Computed values

Ca3Ag2Zn (space group P4/mmm) by DFT (r2SCAN) -> bandwidth of hyperbolic dispersion 0.00 eV, average interband contribution to Im(ε) in the 800–2500 nm range 9.3
MgPtO3 (space group Cmcm) by DFT (r2SCAN) (remark: doubtful) -> m_e* 1.24 mₑ
glassy Si0.53Al0.47O0.94N0.55 by r2SCAN+rVV10 (remark: a learned potential made the glass) -> glass-limit thermal conductivity at room temperature from Cahill's formula 1.4 W/mK, high-temperature limit of the Cahill-Pohl minimum thermal conductivity 1.9 W/mK, longitudinal sound velocity v_l 8.14 km s⁻¹, shear wave velocity 4.70 km s⁻¹
CaTe3 (space group Aea2) by DFT-PBEsol -> lowest q = 0 optical phonon frequency ν_opt (minus sign if imaginary) -57.21 cm⁻¹
AgGaPtO4 (space group Imma), Mg substituting for Ag, 1 in 4 by DFT (r2SCAN) -> unit-cell edge length a 5.985 Å, lattice parameter b 6.398 Å, lattice parameter c 8.694 Å, doped-site bond distance d_avg, averaged over the 4 nearest neighbours 2.049 Å, relative change in volume per atom -1.629 %
Sr4PtAsO (space group I4mm) by r2SCAN+rVV10 -> shortest Sr–O bond length 2.42 Å, shortest Sr–Pt bond length 3.00 Å, shortest Sr–As bond length 3.06 Å
V12FePt3 (space group Pmmm) by DFT (r2SCAN) -> E_form -0.39 eV/atom
CaIrPtSi2 (space group P4/nmm) by optB86b-vdW -> computed energy gap 0.00 eV